Formula & Space group & Functional & Result \\
\hline
hexagonal MgPdAu$_{6}$ & P$\bar{6}$m2 & r2SCAN & magnitude of the Pd quadrupole coupling constant 10.3 MHz; highest zero-field quadrupole resonance frequency of the Pd nuclei 3.09 MHz \\
MgMn2FeC & P4/mmm & r2SCAN & magnitude of the Mn quadrupole coupling constant 76.5 MHz; highest zero-field quadrupole resonance frequency of the Mn nuclei 22.9 MHz; EFG V$_{zz}$ (Fe) -8.56 ×10²¹ V/m²; electric field gradient asymmetry η at the iron nucleus 0.16; EFG V$_{zz}$ (C) -0.52 ×10²¹ V/m²; electric field gradient asymmetry η at the carbon nucleus 0.85 \\
La2Ni2Ag3 & C2/m & r2SCAN & magnitude of the Ni quadrupole coupling constant 23.9 MHz; highest zero-field quadrupole resonance frequency of the Ni nuclei 12.3 MHz \\
tetragonal La$_{2}$FeZnN & P4/mmm & r2SCAN & magnitude of the N quadrupole coupling constant 0.282 MHz; highest zero-field quadrupole resonance frequency of the N nuclei 0.211 MHz \\
KTl2AsI6 & R3 & r2SCAN+rVV10 & magnitude of the As quadrupole coupling constant 2.76 MHz; highest zero-field quadrupole resonance frequency of the As nuclei 1.38 MHz \\
orthorhombic HfZrAl$_{2}$ & Amm2 & r2SCAN & magnitude of the Zr quadrupole coupling constant 39.8 MHz; highest zero-field quadrupole resonance frequency of the Zr nuclei 11.3 MHz \\
monoclinic InGa & P2$_{1}$/m & r2SCAN & magnitude of the Ga quadrupole coupling constant 10.6 MHz; highest zero-field quadrupole resonance frequency of the Ga nuclei 6.11 MHz \\
hexagonal Hf$_{2}$Mn$_{3}$Al & P6$_{3}$/mmc & r2SCAN & magnitude of the Mn quadrupole coupling constant 25.1 MHz; highest zero-field quadrupole resonance frequency of the Mn nuclei 7.43 MHz; EFG V$_{zz}$ (Al) -1.07 ×10²¹ V/m²; electric field gradient asymmetry η at the aluminum nucleus 0.10; magnitude of the Al quadrupole coupling constant 3.80 MHz; highest zero-field quadrupole resonance frequency of the Al nuclei 1.14 MHz \\
Gd2MgTiO6 & P21/c & r2SCAN & magnitude of the Mg quadrupole coupling constant 1.42 MHz; highest zero-field quadrupole resonance frequency of the Mg nuclei 0.397 MHz; EFG V$_{zz}$ (Ti) 1.20 ×10²¹ V/m²; electric field gradient asymmetry η at the titanium nucleus 0.91; magnitude of the Ti quadrupole coupling constant 7.15 MHz; highest zero-field quadrupole resonance frequency of the Ti nuclei 1.40 MHz \\
monoclinic VOBrCl & C2 & r2SCAN+U+rVV10 & magnitude of the O quadrupole coupling constant 0.798 MHz; highest zero-field quadrupole resonance frequency of the O nuclei 0.238 MHz; EFG V$_{zz}$ (Br) -26.0 ×10²¹ V/m²; electric field gradient asymmetry η at the bromine nucleus 0.23; magnitude of the Br quadrupole coupling constant 194 MHz; highest zero-field quadrupole resonance frequency of the Br nuclei 97.9 MHz \\
rhombohedral Ba$_{3}$LaInSe$_{6}$ & R$\bar{3}$c & r2SCAN+rVV10 & magnitude of the La quadrupole coupling constant 56.2 MHz; highest zero-field quadrupole resonance frequency of the La nuclei 12.0 MHz; EFG V$_{zz}$ (In) -1.54 ×10²¹ V/m²; electric field gradient asymmetry η at the indium nucleus 0.00; magnitude of the In quadrupole coupling constant 28.8 MHz; highest zero-field quadrupole resonance frequency of the In nuclei 4.79 MHz \\
monoclinic KMgSbTe$_{3}$ & P2$_{1}$/m & r2SCAN+rVV10 & magnitude of the Mg quadrupole coupling constant 1.86 MHz; highest zero-field quadrupole resonance frequency of the Mg nuclei 0.497 MHz; EFG V$_{zz}$ (Sb) -7.85 ×10²¹ V/m²; electric field gradient asymmetry η at the antimony nucleus 0.03; magnitude of the Sb quadrupole coupling constant 103 MHz; highest zero-field quadrupole resonance frequency of the Sb nuclei 30.9 MHz \\
VPdAsO & P4/nmm & r2SCAN & magnitude of the As quadrupole coupling constant 77.2 MHz; highest zero-field quadrupole resonance frequency of the As nuclei 38.6 MHz; EFG V$_{zz}$ (O) -0.42 ×10²¹ V/m²; electric field gradient asymmetry η at the oxygen nucleus 0.00; magnitude of the O quadrupole coupling constant 0.259 MHz; highest zero-field quadrupole resonance frequency of the O nuclei 0.078 MHz \\
La2CoNi3Ge4 & P-4m2 & r2SCAN & magnitude of the Co quadrupole coupling constant 20.6 MHz; highest zero-field quadrupole resonance frequency of the Co nuclei 4.41 MHz \\
tetragonal CaRu$_{2}$As$_{2}$ & I4/mmm & r2SCAN & magnitude of the Ru quadrupole coupling constant 18.4 MHz; highest zero-field quadrupole resonance frequency of the Ru nuclei 5.53 MHz; EFG V$_{zz}$ (As) 8.61 ×10²¹ V/m²; electric field gradient asymmetry η at the arsenic nucleus 0.00; magnitude of the As quadrupole coupling constant 64.7 MHz; highest zero-field quadrupole resonance frequency of the As nuclei 32.4 MHz \\
PtC10N2H10Cl2 & P-1 & r2SCAN+rVV10 & magnitude of the Cl quadrupole coupling constant 41.0 MHz; highest zero-field quadrupole resonance frequency of the Cl nuclei 20.5 MHz \\